Simulation summary

[r2SCAN meta-GGA] monoclinic SrP7 (001) surface [P21/c], terminated by P over Sr: outer atoms move out from slab middle (P) = 0.00 Å
[r2SCAN meta-GGA] monoclinic BaAs2O6 (010) surface [C2/c], terminated by 2 O over As: outer atoms move out from slab middle (O) = -0.06 Å